With PBEsol, we obtain for Hf3NbRh12 in Im-3m a volume of the conventional unit cell (32 atoms) of 467.5 Å³.
Calculations on AsGaP2Sb2 in Cm with LDA yield a volume of the conventional unit cell (24 atoms) of 628.4 Å³.
With AM05, we obtain for diamond cubic elemental tin a volume of the conventional unit cell (8 atoms) of 285.2 Å³.
Calculations on Cs2SeBr6 in Fm-3m with PBEsol yield a volume of the conventional unit cell (36 atoms) of 1217 Å³ and a volume per atom of 33.81 Å³.
With r2SCAN+rVV10, we obtain for Br6Cs3Sc in P21/c a volume of the conventional unit cell (20 atoms) of 804.8 Å³.
With PBE+U, we obtain for CoCs2O3Rb in P213 a volume of the conventional unit cell (28 atoms) of 757.4 Å³.
Calculations on TiNb2Al in P42/mmc with HISS yield a volume of the conventional unit cell of 135.2 Å³, a number of formula units Z of 2 and a volume per atom of 16.90 Å³.
With PBEsol, we obtain for CrIr5 in P4/mmm a volume of the conventional unit cell (6 atoms) of 81.64 Å³.
Calculations on hydrogen chloride (HCl) in Pnma with HSE06+D3 (remark: doubtful: two programs disagree under rev-vdW-DF2) yield a volume of the conventional unit cell of 165.9 Å³ and a number of formula units Z of 4.
With optPBE-vdW, we obtain for Ca3F8Pb in Pm-3m a volume of the conventional unit cell (Z = 1) of 179.4 Å³.
Calculations on Cd2Zn2SSe3 in Pm with r2SCAN yield a volume of the conventional unit cell (8 atoms) of 199.1 Å³.
Calculations on fluorite-type lutetium dihydride in Fm-3m with r2SCAN0 yield a volume of the conventional unit cell of 125.8 Å³, a number of formula units Z of 4 and a volume per atom of 10.48 Å³.